## monoclinic Zn2AgCuRb2Se4 [C2/m, monoclinic]
DFT (PBEsol) results
volume of the unit cell: 517.4 Å³
number of atoms in the cell: 20

## triclinic C13H16N4O2 [P-1, triclinic]
r²SCAN+rVV10 results
unit-cell volume (70 atoms): 606.2 Å³
volume per atom: 8.660 Å³